Calculated properties

formula  space group  theory  transverse speed of sound in a polycrystal [km/s]  elastic Debye temperature [K]  experiment
AcBr2I  Cmcm  r2SCAN  1.538  156.2  -
tetragonal In8P7Sb  #115  r2SCAN  2.579  286.1  -
trigonal Ba3As2S8  #164  PBEsol  2.074  233.1  -
orthorhombic NbMo  #65  PBEsol  2.923  385.8  Nb0.5Mo0.5 (alloy, bcc, Im-3m): Debye temperature 380 K (calorimetric)
CoRhAs2  Pmn21  r2SCAN  2.828  386.5  -
rhombohedral Hf3Ta3Zr2V  #146  PET-OMat-S (machine-learned potential)  1.599  197.6  -
monoclinic CsKLaBiSe4  #10  PBEsol  1.858  192.5  -
monoclinic SrCaAu4Al2  #12  PET-OMat-S (machine-learned potential)  1.700  197.9  -